Calculated properties

[r²SCAN+rVV10] nickel arsenide (10-10) on top of indium arsenide (110) (remark: this method failed a lab check: work of separation): work of separation = 0.827 J/m²
[hybrid DFT (HSE06)] YInTe3 [Cmc21]: calculated band gap = 1.44 eV
[r²SCAN+rVV10] Se4 Sn3 [R-3m]: shear modulus = 14 GPa, Young's modulus = 37 GPa
[hybrid DFT (HSE06)] Au1 O6 Sm3 [P-1], electron carriers: highest power factor over relaxation time (300 K) = 9.8 ×10¹⁰ W/(m K² s), highest power factor over relaxation time (600 K) = 18 ×10¹⁰ W/(m K² s), highest power factor over relaxation time (900 K) = 24 ×10¹⁰ W/(m K² s)
[r²SCAN+rVV10] S3 Sb1 Sc1 [Pnma]: bulk modulus = 39 GPa
[DFT (r2SCAN)] Ga2 Ge2 Sr1 [P-3m1]: interband ε2 (0.5 eV) = 8.2, interband ε2 (0.75 eV) = 4.0, interband ε2 (1 eV) = 2.4, interband ε2 (1.25 eV) = 4.3, interband ε2 (1.5 eV) = 15, interband ε2 (2 eV) = 17
[DFT (LDA)] Ag6 Sn1 Zn6 [C2/m], Ga atom occupying a Zn lattice site (site 1 of 2), 1 out of 12 (remark: doubtful: it includes the strain energy of another functional's geometry): substitution energy = 0.21 eV
[DFT (r2SCAN)] Mg2Ni3Pt [P63/mmc]: volume = 13.8 Å³ per atom
[DFT (r2SCAN)] Al1 La2 Ni2 [Cmmm]: interband ε2 (3 eV) = 12, interband ε2 (5 eV) = 6.0
[HSE06+D3] CrOCl [Pmmn]: calculated band gap = 3.34 eV [lab value: band gap 2.8 eV (bulk)]
[DFT (r2SCAN)] Fe1 Pd3 [R-3m]: unscreened plasma energy of free electrons = 6.20 eV, least unscreened plasma energy over polarisations = 5.07 eV, lowest plasmon = 7.97 eV, plasmonic quality −ε1/ε2 at 633 nm = 0.43, sunlight absorbed by an opaque piece = 31 %, daylight through a 10 nm film = 20 %
[hybrid DFT (HSE06)] 2H-WS2 [P63/mmc], Cl on S's site next to a vacancy of S: transition level above valence band (+1/0) = 0.49 eV, transition level below conduction band (+1/0) = 1.02 eV, transition level above valence band (0/-1) = 1.21 eV, transition level below conduction band (0/-1) = 0.30 eV